{"formula": "Pt2Cu3Au", "sg": "P4/mmm", "xc": "DFT (r2SCAN)", "optical dielectric constant (real part, 633 nm)": -10, "absorptive part ε2 of the complex permittivity for 633 nm light": 16}
{"formula": "Ti-Sn compound Ti₂Sn", "sg": "I4/mmm, #139", "xc": "DFT (r2SCAN)", "optical dielectric constant (real part, 633 nm)": 1.6, "absorptive part ε2 of the complex permittivity for 633 nm light": 22}
{"formula": "La2Ni3CuSb4", "sg": "P-4m2", "xc": "DFT (r2SCAN)", "optical dielectric constant (real part, 633 nm)": 2.3, "absorptive part ε2 of the complex permittivity for 633 nm light": 19}
{"formula": "Ti-Pt-In compound TiPt₄In", "sg": "Cmcm, #63", "xc": "DFT (r2SCAN)", "optical dielectric constant (real part, 633 nm)": 9.1, "absorptive part ε2 of the complex permittivity for 633 nm light": 33}
{"formula": "Ba-Pt-Au compound Ba₃Pt₂Au₄", "sg": "C2/m, #12", "xc": "DFT (r2SCAN)", "optical dielectric constant (real part, 633 nm)": 5.5, "absorptive part ε2 of the complex permittivity for 633 nm light": 9.3}
{"formula": "Pd2Pt", "sg": "I4/mmm", "xc": "DFT (r2SCAN)", "optical dielectric constant (real part, 633 nm)": -20, "absorptive part ε2 of the complex permittivity for 633 nm light": 19}
{"formula": "yttrium niobium boride YNbB₄", "sg": "Immm, #71", "xc": "DFT (r2SCAN)", "optical dielectric constant (real part, 633 nm)": 0.24, "absorptive part ε2 of the complex permittivity for 633 nm light": 19}
{"formula": "Ni", "sg": "R-3m, #166", "xc": "DFT (r2SCAN)", "optical dielectric constant (real part, 633 nm)": -16, "absorptive part ε2 of the complex permittivity for 633 nm light": 22}
{"formula": "CuRuO4", "sg": "I41/a", "xc": "r²SCAN+U+rVV10", "optical dielectric constant (real part, 633 nm)": 8.7, "absorptive part ε2 of the complex permittivity for 633 nm light": 11}
{"formula": "ZnTi4N2S", "sg": "P-6m2", "xc": "DFT (r2SCAN)", "optical dielectric constant (real part, 633 nm)": -0.16, "absorptive part ε2 of the complex permittivity for 633 nm light": 19}
{"formula": "palladium gold boride Pd₄AuB", "sg": "C2/c, #15", "xc": "DFT (r2SCAN)", "optical dielectric constant (real part, 633 nm)": -6.8, "absorptive part ε2 of the complex permittivity for 633 nm light": 18}
{"formula": "ordered BaGe₀.₅Si₀.₅", "sg": "P2₁/m, #11", "xc": "DFT (r2SCAN)", "optical dielectric constant (real part, 633 nm)": 8.5, "absorptive part ε2 of the complex permittivity for 633 nm light": 11}
{"formula": "Zr2Ru5GaSi2", "sg": "P4/mbm", "xc": "DFT (r2SCAN)", "optical dielectric constant (real part, 633 nm)": 12, "absorptive part ε2 of the complex permittivity for 633 nm light": 24}
{"formula": "Cu-Zn-Ga compound CuZn₂Ga₈", "sg": "P4/mmm, #123", "xc": "DFT (r2SCAN)", "optical dielectric constant (real part, 633 nm)": -48, "absorptive part ε2 of the complex permittivity for 633 nm light": 28}
{"formula": "ordered ZrIn₀.₈Ga₀.₂", "sg": "P4/mmm, #123", "xc": "DFT (r2SCAN)", "optical dielectric constant (real part, 633 nm)": 2.4, "absorptive part ε2 of the complex permittivity for 633 nm light": 17}
{"formula": "W-Mo-Cr compound WMo₆Cr", "sg": "P4/mmm, #123", "xc": "DFT (r2SCAN)", "optical dielectric constant (real part, 633 nm)": 3.2, "absorptive part ε2 of the complex permittivity for 633 nm light": 29}
{"formula": "europium technetium oxide EuTc₂O₈", "sg": "P-3m1, #164", "xc": "r²SCAN+rVV10", "optical dielectric constant (real part, 633 nm)": 4.8, "absorptive part ε2 of the complex permittivity for 633 nm light": 0.09}
{"formula": "Y-Ru-Zn compound Y₃Ru₃Zn", "sg": "Cmcm, #63", "xc": "DFT (r2SCAN)", "optical dielectric constant (real part, 633 nm)": -2.0, "absorptive part ε2 of the complex permittivity for 633 nm light": 24}
{"formula": "V2WCr", "sg": "F-43m", "xc": "DFT (r2SCAN)", "optical dielectric constant (real part, 633 nm)": 1.2, "absorptive part ε2 of the complex permittivity for 633 nm light": 31}
{"formula": "niobium aluminum carbide Nb₄Al₂C", "sg": "Fd-3m, #227", "xc": "DFT (r2SCAN)", "optical dielectric constant (real part, 633 nm)": -0.98, "absorptive part ε2 of the complex permittivity for 633 nm light": 23}
{"formula": "Sc-Mg-Al compound Sc₅MgAl₄", "sg": "P4/mmm, #123", "xc": "DFT (r2SCAN)", "optical dielectric constant (real part, 633 nm)": -2.7, "absorptive part ε2 of the complex permittivity for 633 nm light": 28}
{"formula": "BaAgAu2Zn", "sg": "I-4m2", "xc": "DFT (r2SCAN)", "optical dielectric constant (real part, 633 nm)": -10, "absorptive part ε2 of the complex permittivity for 633 nm light": 13}
{"formula": "platinum gallium germanide Pt₄GaGe", "sg": "P4/mmm, #123", "xc": "DFT (r2SCAN)", "optical dielectric constant (real part, 633 nm)": -6.6, "absorptive part ε2 of the complex permittivity for 633 nm light": 23}
{"formula": "strontium calcium nickel boride Sr₂CaNi₇B₂", "sg": "R-3m, #166", "xc": "DFT (r2SCAN)", "optical dielectric constant (real part, 633 nm)": -3.8, "absorptive part ε2 of the complex permittivity for 633 nm light": 15}
{"formula": "Ta-W-Rh compound Ta₆WRh", "sg": "I4/mmm, #139", "xc": "DFT (r2SCAN)", "optical dielectric constant (real part, 633 nm)": -4.6, "absorptive part ε2 of the complex permittivity for 633 nm light": 26}
{"formula": "Nb5Zn", "sg": "Cmmm", "xc": "DFT (r2SCAN)", "optical dielectric constant (real part, 633 nm)": -9.5, "absorptive part ε2 of the complex permittivity for 633 nm light": 29}
{"formula": "Y-Ru-Sn compound Y₃Ru₂Sn₃", "sg": "C2/m, #12", "xc": "DFT (r2SCAN)", "optical dielectric constant (real part, 633 nm)": 0.65, "absorptive part ε2 of the complex permittivity for 633 nm light": 20}
{"formula": "Ni-Pd-Al compound Ni₃PdAl₄", "sg": "P4/mmm, #123", "xc": "DFT (r2SCAN)", "optical dielectric constant (real part, 633 nm)": -0.42, "absorptive part ε2 of the complex permittivity for 633 nm light": 5.4}
{"formula": "CuGaAl2", "sg": "Cmcm", "xc": "DFT (r2SCAN)", "optical dielectric constant (real part, 633 nm)": -33, "absorptive part ε2 of the complex permittivity for 633 nm light": 35}
{"formula": "La-Cu-Al compound LaCu₄Al₂", "sg": "I4/mmm, #139", "xc": "DFT (r2SCAN)", "optical dielectric constant (real part, 633 nm)": -0.53, "absorptive part ε2 of the complex permittivity for 633 nm light": 22}
{"formula": "Ho-Al compound HoAl", "sg": "Pbcm, #57", "xc": "DFT (r2SCAN)", "optical dielectric constant (real part, 633 nm)": -3.4, "absorptive part ε2 of the complex permittivity for 633 nm light": 20}
{"formula": "barium indium arsenide BaIn₂As₂", "sg": "R-3m, #166", "xc": "r²SCAN+rVV10", "optical dielectric constant (real part, 633 nm)": 19, "absorptive part ε2 of the complex permittivity for 633 nm light": 7.0}